First-principles data

## La4Sc (space group I4/mmm)
r2SCAN results
cell volume: 344.0 Å³
number of atoms in the cell: 10

## AgCu2PSe4 (space group I-42m)
r2SCAN+D4+SOC results
unit cell volume: 343.2 Å³
number of atoms in the cell: 16
volume per atom: 21.45 Å³